According to r²SCAN, Ba2Ta15O32 [R-3] has a mean ε2 of the transitions between bands from 800 to 2500 nm of 1.6, a mean absorption of a small sphere in water from 700 to 1350 nm of 1.62 μm² per μm³ and a mean absorption of a small sphere in water from 400 to 700 nm of 9.3 μm² per μm³.